Calculated properties

Within DFT (LDA), ZrGaTl2 [I4/mmm] is found to have a density of states within about 0.2 eV of the Fermi level of 0.324 states/eV per atom and a mean Fermi velocity of 7.061 10⁵ m/s.
orthorhombic Zn2GaSn [Pmma] was studied in MS-PBEl (remark: doubtful), where its density of states within about 0.2 eV of the Fermi level equals 0.340 states/eV per atom.
The (11-20) surface of rhombohedral KTiS2 [R3m] (thickness t = 5.3 Å) was studied in DFT-HSE06, where its density of states within about 0.2 eV of the Fermi level equals 0.184 states/eV per atom.
Within MS1, the (001) surface of tetragonal Ta2Pd [P4/nmm] (thickness t = 9.3 Å) is found to have a density of states within about 0.2 eV of the Fermi level of 1.162 states/eV per atom.
orthorhombic CuPSe [Pmn2_1] was studied in HISS, where its density of states within about 0.2 eV of the Fermi level equals 0.266 states/eV per atom.
Within v2-sregTM, tetragonal Rh2PdAl [P4/mmm] is found to have a density of states within about 0.2 eV of the Fermi level of 0.748 states/eV per atom and a mean Fermi velocity of 4.395 10⁵ m/s.
Within DFT (LDA), hexagonal CoTe (cobalt(II) telluride) [P6_3/mmc] is found to have a density of states within about 0.2 eV of the Fermi level of 0.746 states/eV per atom and a mean Fermi velocity of 3.920 10⁵ m/s.
Within r²SCAN+D3(BJ)-ATM, Au2PdSn [R3m] is found to have a density of states within about 0.2 eV of the Fermi level of 0.387 states/eV per atom and a mean Fermi velocity of 8.623 10⁵ m/s.
Within DFT-r2SCAN, hexagonal TiPdGe [P6_3/mmc] (remark: doubtful) is found to have a density of states within about 0.2 eV of the Fermi level of 0.751 states/eV per atom.
Within AM05, rhombohedral Zr2C (dizirconium carbide) [R-3m] is found to have a density of states within about 0.2 eV of the Fermi level of 0.538 states/eV per atom, a mean Fermi velocity of 3.839 10⁵ m/s, a Drude plasma energy (mean over directions) of 3.772 eV, a Drude plasma energy (in the basal plane) of 4.140 eV, a Drude plasma energy (along c) of 2.899 eV and a resistivity times mean free path, ρλ (mean over directions) of 15.53 10⁻¹⁶ Ω m².
Within DFT-HSE06, the (101) surface of tetragonal ScNi2Ge3 [I4/mmm] (thickness t = 7.7 Å) is found to have a density of states within about 0.2 eV of the Fermi level of 0.417 states/eV per atom.
BaLaTe2 [R-3m] (+2% biaxial strain in the (0001) plane) was studied in r²SCAN+D3(BJ), where its density of states within about 0.2 eV of the Fermi level equals 0.523 states/eV per atom, its mean Fermi velocity equals 5.131 10⁵ m/s, its energy relative to the unstrained cell equals 5.220 meV/atom and its mean in-plane stress, positive in tension equals 1.106 GPa.
tetragonal YPt2Ge2 [P4/nmm] was studied in DFT-r2SCAN, where its density of states within about 0.2 eV of the Fermi level equals 0.492 states/eV per atom.
trigonal Ge3S2Se2Te2 [P3m1] was studied in rVV10, where its density of states within about 0.2 eV of the Fermi level equals 0.503 states/eV per atom.
Within LAK, hexagonal CuSnBi [P6_3mc] (at 2 GPa) is found to have a density of states within about 0.2 eV of the Fermi level of 0.374 states/eV per atom.
Within optB88-vdW, Zr4IrZn3 [Pmmm] is found to have a density of states within about 0.2 eV of the Fermi level of 0.641 states/eV per atom.